Simulation summary

r2SCAN+rVV10 run on AlC3NS2Cl5 in P-1, triclinic finished: mean Bader charge on aluminum atoms = 2.46 e, mean Bader charge on carbon atoms = 0.22 e, mean Bader charge on nitrogen atoms = -1.33 e, mean Bader charge on sulfur atoms = 0.76 e, mean Bader charge on chlorine atoms = -0.66 e
r2SCAN run on NbVCu2Si4 in P4mm, tetragonal finished: mean Bader charge on niobium atoms = 0.94 e, mean Bader charge on vanadium atoms = 0.91 e, mean Bader charge on copper atoms = -0.22 e, mean Bader charge on silicon atoms = -0.35 e
r2SCAN run on Cs2NaFe(CN)6 in P2_1/c, monoclinic finished: mean Bader charge on cesium atoms = 0.91 e, mean Bader charge on sodium atoms = 0.90 e, mean Bader charge on iron atoms = 1.22 e, mean Bader charge on carbon atoms = 0.81 e, mean Bader charge on nitrogen atoms = -1.46 e
r2SCAN+rVV10 run on Tl4GaI5 in I4 finished: mean Bader charge on thallium atoms = 0.58 e, mean Bader charge on gallium atoms = 0.57 e, mean Bader charge on iodine atoms = -0.58 e
r2SCAN+rVV10 run on Ba3Po2Se in P-3m1 finished: mean Bader charge on barium atoms = 1.40 e, mean Bader charge on polonium atoms = -1.37 e, mean Bader charge on selenium atoms = -1.46 e
r2SCAN+U run on Na2MnRuO6 in P2_1/c, monoclinic finished: mean Bader charge on sodium atoms = 0.89 e, mean Bader charge on manganese atoms = 2.05 e, mean Bader charge on ruthenium atoms = 2.26 e, mean Bader charge on oxygen atoms = -1.01 e
r2SCAN run on Ba2IF3 in P-3m1, trigonal finished: mean Bader charge on barium atoms = 1.66 e, mean Bader charge on iodine atoms = -0.77 e, mean Bader charge on fluorine atoms = -0.85 e
r2SCAN+rVV10 run on UHSe2 in R3m finished: mean Bader charge on uranium atoms = 1.96 e, mean Bader charge on hydrogen atoms = -0.49 e, mean Bader charge on selenium atoms = -0.74 e
r2SCAN+rVV10 run on LiLuP2S6 in C2/c, monoclinic finished: mean Bader charge on lithium atoms = 0.91 e, mean Bader charge on lutetium atoms = 2.00 e, mean Bader charge on phosphorus atoms = 1.27 e, mean Bader charge on sulfur atoms = -0.91 e
r2SCAN run on Rb3HfF7 in Cm, monoclinic finished: mean Bader charge on rubidium atoms = 0.92 e, mean Bader charge on hafnium atoms = 2.91 e, mean Bader charge on fluorine atoms = -0.81 e
r2SCAN+U run on WP2O7 in Pa-3 finished: mean Bader charge on tungsten atoms = 2.74 e, mean Bader charge on phosphorus atoms = 3.95 e, mean Bader charge on oxygen atoms = -1.52 e
r2SCAN+rVV10 run on K2Ag2PuSe4 in C2/m, monoclinic finished: mean Bader charge on potassium atoms = 0.81 e, mean Bader charge on silver atoms = 0.21 e, mean Bader charge on plutonium atoms = 1.80 e, mean Bader charge on selenium atoms = -0.96 e